Simulation summary

In$_5$AlSb$_6$ (indium aluminum antimonide) [#156] was studied in PET-OMat-S (machine-learned potential), where its unit cell volume equals 425.2 Å³ and its number of formula units Z equals 1. TmCuGe (thulium copper germanide) [#186] was studied in SevenNet-l3i5 (machine-learned potential), where its unit cell volume equals 110.0 Å³ and its number of atoms in the cell equals 6. Within PBE0, NiPS3 [C2/m] is found to have a unit cell volume (20 atoms) of 428.8 Å³. Within DFT (PBE), ordered GeTe$_{0.5}$S$_{0.5}$ [#123] is found to have a unit cell volume of 95.95 Å³, a number of atoms in the cell of 4 and a volume per atom of 23.99 Å³. Within DFT (r2SCAN), intermetallic Y$_2$Au$_2$Zn$_2$Hg [#12] is found to have a unit cell volume of 286.2 Å³, a number of atoms in the cell of 14 and a volume per atom of 20.45 Å³. KPb2Cl5 [P21/c] was studied in optB86b-vdW (remark: it relaxed far from the starting structure), where its unit cell volume equals 867.5 Å³, its number of atoms in the cell equals 32 and its volume per atom equals 27.11 Å³. Sc5Tc3B4 [Pmmm] was studied in DFT (r2SCAN), where its unit cell volume (Z = 1) equals 164.2 Å³ and its volume per atom equals 13.68 Å³. Within DFT (PBEsol), Mg$_2$AgF$_5$ (magnesium silver fluoride) [#63] is found to have a unit cell volume of 399.1 Å³ and a number of atoms in the cell of 32. SnSi$_4$C$_3$Ge$_2$ [#160] was studied in GFN1-xTB (tight binding), where its unit cell volume (hexagonal axes) equals 466.6 Å³ and its number of atoms in the cell equals 30. Within hybrid DFT (HSE06), Zr$_2$TaN$_3$ (zirconium tantalum nitride) [#71] is found to have a unit cell volume (12 atoms) of 136.3 Å³. intermetallic K$_2$Au [#139] was studied in r2SCAN+rVV10, where its unit cell volume (Z = 2) equals 249.3 Å³. Within DFT (r2SCAN), Mg$_{12}$O$_{11}$ (magnesium oxide) [#123] is found to have a unit cell volume (Z = 1) of 225.4 Å³. Within DFT (r2SCAN), RbAuS$_2$ (rubidium gold sulfide) [#63] is found to have a unit cell volume of 552.9 Å³ and a number of atoms in the cell of 16. Within hybrid DFT (HSE06), β-Cu$_2$HgI$_4$ [#121] is found to have a unit cell volume (Z = 2) of 481.5 Å³. Within SevenNet-l3i5 (machine-learned potential), T′-phase La$_2$CuO$_4$ is found to have a unit cell volume of 204.2 Å³ and a number of atoms in the cell of 14. BiInSe$_3$ (bismuth indium selenide) [#11] was studied in r2SCAN+rVV10, where its unit cell volume (10 atoms) equals 279.3 Å³.